We ran r2SCAN+rVV10 on FrHgLaSe3 (space group Cmcm) and found that its cell volume V is 811.7 Å³, its number of formula units Z is 4 and its volume per atom is 33.82 Å³.
We ran PET-OMat-S (machine-learned potential) on Si4TaTi3 (space group Pmmm) and found that its cell volume V (8 atoms) is 120.3 Å³ and its volume per atom is 15.04 Å³.
When Al3AsBP3 (space group P3m1) is calculated with PBEsol+D3(BJ), the cell volume V is 147.2 Å³ and the number of atoms in the cell is 8.
When As2EuMn2 (space group P-3m1) is calculated with DFT-HSE06 (remark: not the ground state; doubtful), the cell volume V (5 atoms) is 121.0 Å³.
When NbO6Sr2Ti (space group P4/mmm) is calculated with MACE-MPA-0 (machine-learned potential), the cell volume V (Z = 1) is 129.7 Å³.
We ran PET-OMATPES (a learned potential that was trained on r2SCAN), at its own relaxed structure and not DFT's on NiSc (space group Pm-3m) and found that its cell volume V is 31.36 Å³ and its number of formula units Z is 1.
We ran HSE06+D3(BJ) on HfS6TiZr (space group P3m1) and found that its cell volume V (9 atoms) is 181.7 Å³.
We ran PET-OMat-S (machine-learned potential) on Fe4Mn3Ni (space group Pmmm) and found that its cell volume V (8 atoms) is 89.61 Å³ and its volume per atom is 11.20 Å³.
We ran MACE-MPA-0 (machine-learned potential) on rock-salt BrRb and found that its cell volume V (8 atoms) is 342.4 Å³ and its volume per atom is 42.80 Å³.
When Hg(IO3)2 (space group P21) is calculated with r2SCAN+D4, the cell volume V (Z = 2) is 281.7 Å³ and the volume per atom is 15.65 Å³.
We ran r2SCAN+U on Cr2F6Rb (space group P4122) and found that its cell volume V is 570.2 Å³, its number of formula units Z is 4 and its volume per atom is 15.84 Å³.
When ordered K0.5Li0.5BiF4 (space group P-1) is calculated with DFT-r2SCAN, the cell volume V (12 atoms) is 183.2 Å³.
We ran PBE+D3(BJ) on GaSbSe2Te (space group Cm) and found that its cell volume V is 508.3 Å³ and its number of formula units Z is 4.
We ran DFT (LDA) on AgAuSn8 (space group C222) and found that its cell volume V (20 atoms) is 484.7 Å³.
When ordered PdAu6Al0.5In0.5 (space group Cmmm) is calculated with PET-OMAD-S (machine-learned potential), the cell volume V is 531.6 Å³ and the number of atoms in the cell is 32.
When ordered Ga0.4Al0.6N (space group C2/m) is calculated with DFT-PBEsol, the cell volume V (20 atoms) is 174.8 Å³.